{"compound": "LiCrGe2O6", "space_group": "P2_1/c, #14", "method": "LAK", "total moment μ_tot [μB per formula unit]": 3.0}
{"compound": "InOCl", "space_group": "Pmmn, #59", "method": "vdW-DF3-opt2", "total magnetic moment [μB per formula unit]": 0.00}
{"compound": "KAuI3", "space_group": "C2/m, #12", "method": "r2SCAN+rVV10", "magnetic moment [μB/formula unit]": 0.00}
{"compound": "Au4Sb2O5", "space_group": "Pnna", "method": "HSE", "total moment μ_tot [μB per formula unit]": 0.00}
{"compound": "KSc2F7", "space_group": "Cmmm, #65", "method": "r²SCAN", "net magnetic moment [μB per formula unit]": 0.00}
{"compound": "MnFe3Ni12", "space_group": "P4/mmm, #123", "method": "HISS", "remark": "another spin order may be lower", "total spin moment [μB/formula unit]": 23.56}
{"compound": "CaIr2O5", "space_group": "P2_1/m, #11", "method": "r²SCAN", "remark": "the magnetic order is undecided", "magnetic moment [μB/formula unit]": 0.00}
{"compound": "Ca11LaPd11ScF72", "space_group": "P1, #1", "method": "r²SCAN", "total moment μ_tot [μB per formula unit]": 0.00}
{"compound": "NiIrSi4", "space_group": "P4/mmm, #123", "method": "r²SCAN", "net moment [μB/formula unit]": 0.00}
{"compound": "AgBiS2", "space_group": "P-31m", "method": "r2SCAN+D4", "magnetic moment [μB/formula unit]": 0.00}
{"compound": "Rb3PSe4", "space_group": "I-43m", "method": "r2SCAN+rVV10", "net magnetic moment [μB/formula unit]": 0.00}
{"compound": "RbLiO", "space_group": "Cmce, #64", "method": "HSE", "magnetic moment [μB per formula unit]": 0.00}
{"compound": "Li2SrSnTe4", "space_group": "I-42m", "method": "r2SCANh", "magnetic moment [μB per formula unit]": 0.00}
{"compound": "CaMgTe2", "space_group": "Pnma, #62", "method": "r2SCAN+rVV10", "total spin moment [μB per formula unit]": 0.00}
{"compound": "AgInS2", "space_group": "P2_1/m, #11", "method": "r²SCAN", "total moment μ_tot [μB per formula unit]": 0.00}
{"compound": "YCo", "space_group": "P63/mmc", "method": "r²SCAN", "magnetic moment per formula unit [μB]": 0.00}